First-principles data

FeSb2O6 [P4_2/mnm, #136] / r2SCAN+U / distance to the convex hull 0.0 meV/atom / DOS at the Fermi level 0.02 per eV per atom / Sommerfeld constant without mass enhancement 0.45 mJ/(mol K²) / mass per unit volume 6.36 g/cm^3 / energy of formation including the spin-orbit interaction -1.670 eV atom⁻¹
melt-quenched amorphous Si0.64B0.26La0.1O1.82 / r2SCAN+rVV10 (remark: a learned potential made the glass) / lattice vibrational entropy at room temperature 1.83 k_B per atom / zero-point energy per atom 106 meV/atom
ordered Sn0.25Ge0.5Si0.25 [P-4m2, #115] / r2SCAN, harmonic, at constant volume / Cv (r2SCAN, harmonic, T = 298 K) 22.7 J/(mol K)
B2 ZnY [Pm-3m, #221] / PBEsol / average linear CTE at room temperature 12.11 ppm/K / Grüneisen γ(300 K) 1.257 / Cp at room temperature 50.62 J/(mol K) / entropy at 298.15 K 83.98 J/(mol K)
Co3Rh [Pmmn] / r2SCAN / distance to the convex hull 25 meV/atom / cohesion energy 4.90 eV atom⁻¹ / DOS at the Fermi level 0.76 per eV per atom / Sommerfeld constant without mass enhancement 7.20 mJ/(mol K²) / mass per unit volume 9.98 g/cm^3
amorphous Ge5S48Te47 / r2SCAN+rVV10 (remark: a learned potential made the glass) / lattice vibrational entropy at room temperature 4.94 k_B per atom / zero-point energy per atom 29.1 meV/atom
ScZrCS [P63mc] / r2SCAN / distance to the convex hull 33 meV/atom / cohesion energy 6.61 eV atom⁻¹ / DOS at the Fermi level 0.39 per eV per atom / Sommerfeld constant without mass enhancement 3.72 mJ/(mol K²) / mass per unit volume 4.86 g/cm^3
Fe2CoSi [C2/m, #12] / PBEsol+DMFT / electronic specific heat coefficient 82.12 mJ/(mol K²)
LaPd2Sn2 [P2_1/m, #11] / r2SCAN / distance to the convex hull 0.0 meV/atom / cohesion energy 4.59 eV atom⁻¹ / DOS at the Fermi level 0.53 per eV per atom / Sommerfeld constant without mass enhancement 6.25 mJ/(mol K²) / mass per unit volume 8.59 g/cm^3 / energy of formation including the spin-orbit interaction -0.861 eV atom⁻¹
La2Pd3AuGe4 [P-4m2, #115] / r2SCAN / distance to the convex hull 3 meV/atom / cohesion energy 4.74 eV atom⁻¹ / DOS at the Fermi level 0.42 per eV per atom / Sommerfeld constant without mass enhancement 10.0 mJ/(mol K²) / mass per unit volume 9.10 g/cm^3 / energy of formation including the spin-orbit interaction -0.839 eV atom⁻¹
iridarsenite (iridium diarsenide) (IrAs2) / r2SCAN / S_vib at 50 K 4.8 J/(mol K) / S_vib at 100 K 22.8 J/(mol K) / S_vib at 200 K 59.1 J/(mol K) / S_vib at 298 K 85.2 J/(mol K) / S_vib at 600 K 135.3 J/(mol K) / S_vib at 1000 K 173.1 J/(mol K)
Zr6GeBi2 [P-62m, #189] / r2SCAN / distance to the convex hull 0.0 meV/atom / cohesion energy 5.32 eV atom⁻¹ / DOS at the Fermi level 0.31 per eV per atom / Sommerfeld constant without mass enhancement 6.48 mJ/(mol K²) / mass per unit volume 8.44 g/cm^3 / energy of formation including the spin-orbit interaction -0.567 eV atom⁻¹
TiNiRhPt [Pmmm] / r2SCAN / distance to the convex hull 0.0 meV/atom / cohesion energy 5.88 eV atom⁻¹ / DOS at the Fermi level 0.36 per eV per atom / Sommerfeld constant without mass enhancement 3.40 mJ/(mol K²) / mass per unit volume 12.41 g/cm^3 / energy of formation including the spin-orbit interaction -0.758 eV atom⁻¹
SrRu2Si2 [I4/mmm] / PBEsol+DMFT / electronic specific heat coefficient 5.030 mJ/(mol K²)
Fe2Al [I4/mmm, #139] / PBEsol+DMFT / electronic specific heat coefficient 73.56 mJ/(mol K²)
YPd2AgGa2 [P-3m1, #164] / r2SCAN / distance to the convex hull 52 meV/atom / cohesion energy 4.14 eV atom⁻¹ / DOS at the Fermi level 0.42 per eV per atom / Sommerfeld constant without mass enhancement 5.94 mJ/(mol K²) / mass per unit volume 8.50 g/cm^3
HgMnTe2 [R3m, #160] / r2SCAN+rVV10 / distance to the convex hull 103 meV/atom / cohesion energy 2.56 eV atom⁻¹ / DOS at the Fermi level 0.40 per eV per atom / Sommerfeld constant without mass enhancement 3.76 mJ/(mol K²) / mass per unit volume 7.87 g/cm^3 / energy of formation including the spin-orbit interaction -0.249 eV atom⁻¹
Fe5Ir4 [I4/mmm, #139] / r2SCAN / distance to the convex hull 138 meV/atom / cohesion energy 5.81 eV atom⁻¹ / DOS at the Fermi level 0.76 per eV per atom / Sommerfeld constant without mass enhancement 16.11 mJ/(mol K²) / mass per unit volume 14.65 g/cm^3 / energy of formation including the spin-orbit interaction -0.060 eV atom⁻¹
LaAl4 [I4/mmm, #139] / r2SCAN+rVV10, harmonic, at constant volume / Cv (r2SCAN, harmonic, T = 298 K) 113.0 J/(mol K)
Mo2InC [P6_3/mmc, #194] / PBEsol+DMFT / electronic specific heat coefficient 6.424 mJ/(mol K²)
Ir3Te4S2 [C2/m, #12] / r2SCAN / distance to the convex hull 38 meV/atom / cohesion energy 4.41 eV atom⁻¹ / DOS at the Fermi level 0.17 per eV per atom / Sommerfeld constant without mass enhancement 3.51 mJ/(mol K²) / mass per unit volume 9.82 g/cm^3 / energy of formation including the spin-orbit interaction -0.352 eV atom⁻¹
SrCaSn3 [Cmcm] / r2SCAN / distance to the convex hull 70 meV/atom / cohesion energy 3.32 eV atom⁻¹ / DOS at the Fermi level 0.28 per eV per atom / Sommerfeld constant without mass enhancement 3.35 mJ/(mol K²) / mass per unit volume 4.95 g/cm^3 / energy of formation including the spin-orbit interaction -0.594 eV atom⁻¹
AlRuIrO6 [P-31c] / r2SCAN / distance to the convex hull 82 meV/atom / cohesion energy 5.35 eV atom⁻¹ / DOS at the Fermi level 0.41 per eV per atom / Sommerfeld constant without mass enhancement 8.64 mJ/(mol K²) / mass per unit volume 7.86 g/cm^3 / energy of formation including the spin-orbit interaction -1.585 eV atom⁻¹
Rb2BeVS4 [Fddd] / r2SCAN+rVV10 / distance to the convex hull 56 meV/atom / cohesion energy 4.15 eV atom⁻¹ / DOS at the Fermi level 0.33 per eV per atom / Sommerfeld constant without mass enhancement 6.16 mJ/(mol K²) / mass per unit volume 2.89 g/cm^3